formula, symmetry, system, method, remark, lattice thermal conductivity in its best direction at 300 K by the Boltzmann equation in HSE06 [W/(m K)], mean lattice thermal conductivity with one isotope of each element at 300 K by the Boltzmann equation in HSE06 [W/(m K)], lattice thermal conductivity along a at 300 K by the Boltzmann equation in HSE06 [W/(m K)], lattice thermal conductivity along b at 300 K by the Boltzmann equation in HSE06 [W/(m K)], lattice thermal conductivity along c at 300 K by the Boltzmann equation in HSE06 [W/(m K)]
Cl2Mn, Fd-3m, temperature: 300, HSE06 hybrid DFT, without scattering by spins, 2.19, 2.20, 2.19, 2.19, 2.19